Crystal; Symmetry; Case; Functional; Remark; Result
Ga₄La₂Pt₃Sn; P4̄m2; -; r2SCAN; -; "interband contribution to ε2 at 0.5 eV 63; interband contribution to ε2 at 0.75 eV 39; interband contribution to ε2 at 1 eV 29; interband contribution to ε2 at 1.25 eV 24; interband contribution to ε2 at 1.5 eV 19; interband contribution to ε2 at 2 eV 17"
C₇H₉ClN₄O; P1̄; -; r²SCAN+SOC; -; "SOC-induced valence-band spin splitting 0.00 meV; valence-band spin-splitting strength αv 0.00 eV Å; spin-splitting energy ΔE (CB) 0.00 meV; spin-splitting coefficient αCB 0.00 eV Å"
As₂Bi₂MnNi₇; I4/mmm; -; r2SCAN; -; "principal EFG component Vzz at the Mn site -0.77 ×10²¹ V/m²; asymmetry parameter of the electric field gradient at Mn 0.00; magnitude of e²qQ/h at the Mn site 6.12 MHz; maximum manganese nuclear quadrupole resonance (NQR) frequency 1.84 MHz; principal EFG component Vzz at the Bi site 20.7 ×10²¹ V/m²; asymmetry parameter of the electric field gradient at Bi 0.00"
Ag₂GeS₄Sn; Pmn2₁; p-type conduction; HSE06+SOC; -; "maximum S²σ/τ at 300 K 24 ×10¹⁰ W/(m K² s); maximum S²σ/τ at 600 K 51 ×10¹⁰ W/(m K² s); maximum S²σ/τ at 900 K 69 ×10¹⁰ W/(m K² s)"
orthorhombic MgSiN2; Pna21; -; derived from diffusion Monte Carlo on cohesion (with LDA's fixed nodes) and from the RPA on formation and cohesion (on r²SCAN's orbitals); -; amount by which the random phase approximation underestimates the cohesive energy 0.19 eV/atom
CoCu₄Pt₃; C2/m; -; r2SCAN; -; "electronic density of states near the Fermi level (within about 0.2 eV) 0.460 states/eV per atom; spin polarization ratio near the Fermi energy -26.37 %; largest on-site spin moment 2.075 μB"
F₆HgNaRb₂; Fm3̄m; O at the F position (OF), site fraction 1/24; HSE06; doubtful: the cells may differ in a second way, such as a distortion that only some of them made, so their differences needn't come from the stated change; electronic density of states near the Fermi level (within about 0.4 eV) 0.265 states/eV per atom
InSc; P4/mmm; -; r²SCAN+rVV10; -; "site magnetic moment (max.) 0.39 μB; magnetization 0.00 T; magnitude of the spin polarization at the Fermi level 0.00 %; E(lowest non-FM order) − E(FM) -4 meV per magnetic atom"
CdCu₂Pt₄Sc₈Zn; P2/m; -1.6% equibiaxial strain in (001); HSE06; -; "electronic density of states near the Fermi level (within about 0.4 eV) 0.458 states/eV per atom; strain-induced change in total energy 5.839 meV atom⁻¹; avg. in-plane stress (+ = tension) -3.301 GPa"
NbSe₄Zr₂; C2/m; -; r2SCAN; -; "stiffness coefficient c44 54.8 GPa; stiffness coefficient c55 48.1 GPa; stiffness coefficient c66 53.2 GPa; stiffness coefficient c15 -14.2 GPa; stiffness coefficient c25 13.9 GPa; stiffness coefficient c35 22.5 GPa"
BiK₄Np₃O₁₂; C2/m; -; r²SCAN shifted to the HSE06 gap; -; "optical absorption edge at 1 μm⁻¹ (direct transitions only) 2.86 eV; computed onset energy in excess of the band gap Eg 0.05 eV; optical absorption edge at 10 μm⁻¹ (direct transitions only) 3.15 eV; α_direct at λ = 589 nm 0.00 per μm; ideal solar cell efficiency η (thickness L = 0.5 μm, direct absorption) 6.1 %"
Pt₂RhYZn₃Zr₂; Amm2; -; r2SCAN; -; "mean Y Bader volume 14.3 Å3; mean Zr Bader volume 14.2 Å3; mean Rh Bader volume 21.0 Å3; mean Pt Bader volume 25.6 Å3; mean Zn Bader volume 15.3 Å3"
KHgSbS3; C2/c; -; r²SCAN+rVV10; -; "Pugh ratio (K/G) 1.96; longitudinal speed of sound 2.77 km s⁻¹; transverse speed of sound 1.52 km s⁻¹; Debye velocity 1.70 km s⁻¹; characteristic Debye temperature Θ 170 K; minimum lattice contribution to the thermal conductivity 0.36 W/(m·K)"
CeCu₂GdO₂S₂; P4mm; -; HSE06; -; computed bandgap 2.5 eV
C₃SiTaW; P3m1; -; r2SCAN; -; formation enthalpy 0.1 eV/atom
alpha-O₃W; P4/nmm; -; HSE06+SOC; -; intrinsic Seebeck coefficient along the a axis at 900 K -684 μV K⁻¹
BrClFU; R3m; -; r²SCAN+rVV10; -; "E_above_hull 19 meV atom⁻¹; cohesive energy (E_coh) 5.12 eV/atom; ρ 6.23 g/cm³; ΔEf with SOC -2.652 eV/atom"
Ca₂InNi₂; C2/c; -; r2SCAN; -; "free-carrier plasma energy without interband screening 2.84 eV; lowest principal unscreened plasma frequency 2.38 eV; lowest plasmon energy 11.45 eV; plasmonic figure of merit −ε′/ε″ at 633 nm 0.46; absorptance averaged over the solar spectrum in the opaque limit 38 %; VLT (10 nm film) 31 %"
AlF₃; Pmmn; -; r²SCAN, with faces that a learned potential relaxed and DFT didn't; -; 5 nm particle formation energy from slabs optimized with a machine learning potential rather than DFT -3.755 eV/atom
NbRu(101) on GeSe(100); -; -; r²SCAN+rVV10; this method failed a lab check: work of separation; work of separation W_sep 2.22 J m-2
Po₂SrTl₂; R3̄m; -; r²SCAN+rVV10; -; VB1–VB2 splitting 0.86 eV
B₉BaNaO₁₅; R3c; -; r2SCAN; -; "minimum boron–oxygen bond distance d_min 1.35 Å; minimum sodium–oxygen bond distance d_min 2.30 Å; minimum barium–oxygen bond distance d_min 2.83 Å"
CdCl₅HgTl; C2/c; -; r²SCAN+rVV10; -; "computed smallest direct band-gap energy Eg,dir 2.92 eV; computed band gap with SOC 2.92 eV"
Ca₂O₈Sn₃; C2/m; -; Boltzmann equation in the hybrid HSE06; -; "off-diagonal share of the lattice thermal conductivity at 300 K in an HSE06 BTE calculation 2.73 %; κL,max/κL,min at 300 K (HSE06, BTE) 1.82; smallest eigenvalue of κ_lat (HSE06, phonon BTE, T = 300 K) 6.93 W/(m·K); mean frequency-normalised phonon linewidth at 300 K from HSE06 Boltzmann transport 1.33 %; directionally averaged HSE06 κL at 300 K 10.24 W/(m·K)"